Simulation summary

crystal & case & method & lowest energy found relative to the nearest pair (charge +2, 3.41 Å apart) [eV] & lowest energy found relative to the nearest pair (charge +2, 3.58 Å apart) [eV] & lowest energy found relative to the nearest pair (charge +2, 4.2 Å apart) [eV] \\
\hline
theta-aluminum(III) oxide & fluorine–hafnium defect pair (F_{O}–Hf_{Al}) & DFT (r2SCAN) & -0.49 & -0.51 & -0.49 \\